Simulation summary

According to r2SCAN with HSE06 band edges, Si on N's site in Ba3P6O6N8 (space group P-3) (site 6g at 0.02 0.33 0.4) has an emission bandwidth at 300 K for hole capture by a center of charge -1 of 0.62 eV.

At the DD-RSH-CAM level, Mg incorporated on the Ga sublattice in wolframite-type gallium tantalate shows an emission bandwidth at 300 K for electron capture by a center of charge 0 of 0.81 eV.

According to HSE, Ta incorporated on the Zn sublattice in zinc-blende ZnSe (space group F4̄3m) (remark: further charges may be stable) has an emission bandwidth at 300 K for electron capture by a center of charge +2 of 0.29 eV.

At the r2SCAN with HSE06 band edges level, N incorporated on the O sublattice in tetragonal PtSm₂BaO₅ (space group P4/mbm) (Wyckoff site 8k, x = 0.36, y = 0.86, z = 0.26) shows an emission bandwidth at 300 K for electron capture by a center of charge 0 of 0.53 eV.

At the r2SCAN+rVV10 with HSE06 band edges level, F incorporated on the Br sublattice in monoclinic RbAuBr₄ (rubidium tetrabromoaurate) (space group P2₁/c) (at (0.11, 0.01, 0.38) on a 4e lattice site) shows an emission bandwidth at 300 K for electron capture by a center of charge +1 of 0.40 eV.

At the r2SCAN with HSE06 band edges level, Cl on O's site in CaAu2O4 (space group I41/a) shows an emission bandwidth at 300 K for hole capture by a center of charge 0 of 0.49 eV.

At the r2SCAN with HSE06 band edges level, Si incorporated on the B sublattice in rhombohedral BaHfB₂O₆ (space group R3̄c) shows an emission bandwidth at 300 K for hole capture by a center of charge 0 of 0.87 eV.

According to r2SCAN with HSE06 band edges, a Ga-on-S antisite defect in chalcopyrite silver gallium sulfide (space group I4̄2d) (remark: further charges may be stable) has an emission bandwidth at 300 K for hole capture by a center of charge 0 of 0.28 eV.

At the r2SCAN with HSE06 band edges level, a vacancy on the Ca sublattice in cubic CaIn₂O₄ (calcium indate) (space group Fd3̄m) shows an emission bandwidth at 300 K for electron capture by a center of charge -1 of 0.60 eV.

According to r2SCAN with HSE06 band edges, Li incorporated on the Mg sublattice in triclinic MgS₂O₇ (magnesium pyrosulfate) (space group P1̄) (at (0, 0, 0), Wyckoff 1a) (remark: further charges may be stable) has an emission bandwidth at 300 K for electron capture by a center of charge 0 of 0.93 eV.

According to r2SCAN+rVV10 with HSE06 band edges, a vacancy on the As sublattice in orthorhombic In₄AsP₃ (space group Amm2) (remark: further charges may be stable) has an emission bandwidth at 300 K for hole capture by a center of charge -1 of 0.27 eV.

At the r2SCAN with HSE06 band edges level, vanadium incorporated on the Zn sublattice in tetragonal BeZn₃Se₄ (space group I4̄2m) (crystallographic site 4d, (x, y, z) = (0, 0.5, 0.25)) shows an emission bandwidth at 300 K for hole capture by a center of charge 0 of 0.35 eV.

At the HSE level, Ti on Al's site in alpha-Al2O3 (space group R-3c) shows an emission bandwidth at 300 K for electron capture by a center of charge +1 of 0.86 eV.

According to r2SCAN with HSE06 band edges, Li incorporated on the Ca sublattice in monoclinic ScCa₂SbO₆ (space group P2₁/c) (remark: further charges may be stable) has an emission bandwidth at 300 K for electron capture by a center of charge 0 of 0.68 eV.

According to DD-RSH-CAM, a Te-on-Zn antisite defect in sphalerite zinc telluride has an emission bandwidth at 300 K for hole capture by a center of charge -1 of 0.41 eV.

At the r2SCAN with HSE06 band edges level, Si vacancy in Ge3Si13 (space group P1) (site 1a at 0.5 0.56 0.81) (remark: further charges may be stable) shows an emission bandwidth at 300 K for hole capture by a center of charge -1 of 0.26 eV.

According to DD-RSH-CAM, Ga incorporated on the Si sublattice in α-silicon nitride (direct coordinates 0.09 0.83 0.29, Wyckoff symbol 6c) (remark: further charges may be stable) has an emission bandwidth at 300 K for electron capture by a center of charge 0 of 0.71 eV.

At the r2SCAN with HSE06 band edges level, Sc incorporated on the Hf sublattice in hexagonal HfAg₂F₆ (space group P6̄2m) (remark: further charges may be stable) shows an emission bandwidth at 300 K for electron capture by a center of charge 0 of 0.73 eV.

At the r2SCAN with HSE06 band edges level, Cd vacancy in CdZnS2 (space group P-4m2) (remark: further charges may be stable) shows an emission bandwidth at 300 K for electron capture by a center of charge -1 of 0.37 eV.

At the r2SCAN+rVV10 with HSE06 band edges level, Sm incorporated on the Ag sublattice in monoclinic InAgTeS (space group Cc) (remark: further charges may be stable) shows an emission bandwidth at 300 K for hole capture by a center of charge 0 of 0.37 eV.

At the r2SCAN with HSE06 band edges level, P on S's site in HfS2 (space group Fd-3m) (remark: further charges may be stable) shows an emission bandwidth at 300 K for hole capture by a center of charge -1 of 0.33 eV.

At the r2SCAN with HSE06 band edges level, a vacancy on the Se sublattice in trigonal La₂O₂Se (lanthanum oxyselenide) (space group P3̄m1) shows an emission bandwidth at 300 K for hole capture by a center of charge +1 of 0.42 eV.

According to r2SCAN+rVV10 with HSE06 band edges, O incorporated on the P sublattice in rhombohedral InCdPS (space group R3m) has an emission bandwidth at 300 K for hole capture by a center of charge 0 of 0.22 eV.

At the r2SCAN with HSE06 band edges level, C incorporated on the N sublattice in rhombohedral CaSrNF (space group R3m) (remark: further charges may be stable) shows an emission bandwidth at 300 K for hole capture by a center of charge -1 of 0.53 eV.

At the r2SCAN with HSE06 band edges level, C incorporated on the N sublattice in cubic Zn₄P₆N₁₂S (space group I4̄3m) shows an emission bandwidth at 300 K for electron capture by a center of charge 0 of 0.66 eV.

According to r2SCAN with HSE06 band edges, a vacancy on the Mg sublattice in monoclinic Mg₂Ge₃O₈ (space group C2/m) has an emission bandwidth at 300 K for electron capture by a center of charge -1 of 0.74 eV.

According to r2SCAN with HSE06 band edges, a vacancy on the F sublattice in monoclinic TiBa₂OF₆ (space group Cc) (at (0.32, 0.46, 0.05), Wyckoff 4a) (remark: further charges may be stable; Its formation energy is below zero at every Fermi level, so either the crystal takes up this defect in bulk, or a competing phase that would limit it isn't listed) has an emission bandwidth at 300 K for hole capture by a center of charge 0 of 0.76 eV.

At the HSE level, Be incorporated on the Al sublattice in wurtzite aluminum nitride (remark: further charges may be stable) shows an emission bandwidth at 300 K for electron capture by a center of charge 0 of 0.71 eV.

According to r2SCAN with HSE06 band edges, P on Ga's site in CuPt-ordered InGaP2 (space group R3m) has an emission bandwidth at 300 K for hole capture by a center of charge 0 of 0.24 eV.

At the HSE level, a Ni interstitial in tungstenite (tungsten disulfide) (space group P6₃/mmc) (remark: further charges may be stable) shows an emission bandwidth at 300 K for electron capture by a center of charge +1 of 0.23 eV.

At the r2SCAN with HSE06 band edges level, C incorporated on the O sublattice in monoclinic Sc₂Se₃O₁₀ (space group P2₁/c) (at (0.27, 0.72, 0.88) on a 4e lattice site) shows an emission bandwidth at 300 K for electron capture by a center of charge -1 of 0.55 eV.

At the r2SCAN with HSE06 band edges level, C incorporated on the O sublattice in monoclinic Ca₂B₆O₁₁ (dicalcium hexaborate) (space group P2₁/c) (at (0.11, 0.64, 0.03) on a 4e lattice site) (remark: further charges may be stable) shows an emission bandwidth at 300 K for electron capture by a center of charge 0 of 0.85 eV.